Simulation summary

Q: What does DFT-r2SCAN give for Pd3 Pt2 Ta2 (space group C2/m, #12)?
A: The field gradient Vzz (Ta) is -5.28 ×10²¹ V/m², the quadrupole coupling size (Ta) is 404 MHz and the highest NQR line (Ta) is 86.3 MHz.

Q: What does DFT-r2SCAN give for Ca1 La2 Ni6 Pt3 (space group R3̄m, #166)?
A: The field gradient Vzz (Ca) is 5.80 ×10²¹ V/m², the field gradient's asymmetry (Ca) is 0.00, the quadrupole coupling size (Ca) is 5.72 MHz, the highest NQR line (Ca) is 1.23 MHz, the field gradient Vzz (La) is 3.16 ×10²¹ V/m² and the field gradient's asymmetry (La) is 0.00.

Task: estimate the r2SCAN+rVV10 result for Ag1 Rb1 Se1 (space group P6₃/mmc, #194).
Answer: field gradient Vzz (Se) -15.7 ×10²¹ V/m² and field gradient's asymmetry (Se) 0.00

Task: estimate the r2SCAN+U result for Co4 Ni3 O12 Y1 (space group Im3̄, #204).
Answer: field gradient Vzz (Co) -1.34 ×10²¹ V/m², field gradient's asymmetry (Co) 0.61, quadrupole coupling size (Co) 13.6 MHz, highest NQR line (Co) 2.80 MHz, field gradient Vzz (O) -11.2 ×10²¹ V/m² and field gradient's asymmetry (O) 0.06

Q: What does DFT-r2SCAN give for Au2 Ba3 Zn1 (space group Pnma, #62)?
A: The field gradient Vzz (Zn) is 4.15 ×10²¹ V/m², the field gradient's asymmetry (Zn) is 0.30, the quadrupole coupling size (Zn) is 12.2 MHz and the highest NQR line (Zn) is 3.61 MHz.

Task: estimate the DFT-r2SCAN result for In4 Ir1 Ni1 Sc2 (space group Amm2, #38).
Answer: field gradient Vzz (Ni) 1.29 ×10²¹ V/m², field gradient's asymmetry (Ni) 0.91, quadrupole coupling size (Ni) 5.05 MHz and highest NQR line (Ni) 2.85 MHz

Task: estimate the DFT-r2SCAN result for CrFe7 (space group I4/mmm).
Answer: field gradient Vzz (Cr) 1.35 ×10²¹ V/m², field gradient's asymmetry (Cr) 0.00, quadrupole coupling size (Cr) 4.91 MHz and highest NQR line (Cr) 2.45 MHz

Task: estimate the r2SCAN+rVV10 result for As1 La1 Se1 (space group Cmce, #64).
Answer: field gradient Vzz (La) 4.62 ×10²¹ V/m², field gradient's asymmetry (La) 0.44, quadrupole coupling size (La) 23.0 MHz, highest NQR line (La) 4.84 MHz, field gradient Vzz (As) -34.7 ×10²¹ V/m² and field gradient's asymmetry (As) 0.20

Q: What does DFT-r2SCAN give for Cu1 Np1 S3 Tl1 (space group Cmcm, #63)?
A: The field gradient Vzz (Tl) is 3.54 ×10²¹ V/m², the field gradient's asymmetry (Tl) is 0.61, the field gradient Vzz (Cu) is 0.81 ×10²¹ V/m², the field gradient's asymmetry (Cu) is 0.57, the quadrupole coupling size (Cu) is 4.29 MHz and the highest NQR line (Cu) is 2.26 MHz.

Task: estimate the DFT-r2SCAN result for Pd4 Sc1 Sn1 (space group C2/m, #12).
Answer: field gradient Vzz (Sc) -0.34 ×10²¹ V/m², field gradient's asymmetry (Sc) 0.38, quadrupole coupling size (Sc) 1.79 MHz, highest NQR line (Sc) 0.378 MHz, field gradient Vzz (Sn) 4.66 ×10²¹ V/m² and field gradient's asymmetry (Sn) 0.48

Q: What does r2SCAN+rVV10 give for Ba2GdInS5 (space group Cmc21)?
A: The field gradient Vzz (Gd) is -4.63 ×10²¹ V/m², the field gradient's asymmetry (Gd) is 0.88, the quadrupole coupling size (Gd) is 142 MHz, the highest NQR line (Gd) is 79.8 MHz, the field gradient Vzz (In) is 11.6 ×10²¹ V/m² and the field gradient's asymmetry (In) is 0.76.

Q: What does r2SCAN+U give for Cu1 O2 Pd1 (space group Pmna, #53)?
A: The field gradient Vzz (Cu) is -8.24 ×10²¹ V/m², the field gradient's asymmetry (Cu) is 0.18, the quadrupole coupling size (Cu) is 43.8 MHz, the highest NQR line (Cu) is 22.0 MHz, the field gradient Vzz (O) is 2.90 ×10²¹ V/m² and the field gradient's asymmetry (O) is 0.48.

Q: What does DFT-r2SCAN give for Li2 O1 Sb1 Sc1 (space group P4/mmm, #123)?
A: The field gradient Vzz (Li) is -0.21 ×10²¹ V/m², the field gradient's asymmetry (Li) is 0.20, the quadrupole coupling size (Li) is 0.203 MHz, the highest NQR line (Li) is 0.102 MHz, the field gradient Vzz (Sc) is -7.42 ×10²¹ V/m² and the field gradient's asymmetry (Sc) is 0.00.

Task: estimate the r2SCAN+rVV10 result for C₁₂H₁₁AgF₃N₃O₃S₂ (space group P1̄, #2).
Answer: field gradient Vzz (Ag) -21.8 ×10²¹ V/m² and field gradient's asymmetry (Ag) 0.12

Q: What does r2SCAN+rVV10 give for F2 H5 N1 (space group Pmna, #53)?
A: The field gradient Vzz (N) is 0.06 ×10²¹ V/m², the field gradient's asymmetry (N) is 0.85, the quadrupole coupling size (N) is 0.030 MHz and the highest NQR line (N) is 0.029 MHz.

Task: estimate the DFT-r2SCAN result for As3 Pd4 Sn1 Sr2 (space group P4̄m2, #115).
Answer: field gradient Vzz (Sr) -1.64 ×10²¹ V/m², field gradient's asymmetry (Sr) 0.89, quadrupole coupling size (Sr) 12.1 MHz, highest NQR line (Sr) 1.89 MHz, field gradient Vzz (Sn) -19.7 ×10²¹ V/m² and field gradient's asymmetry (Sn) 0.00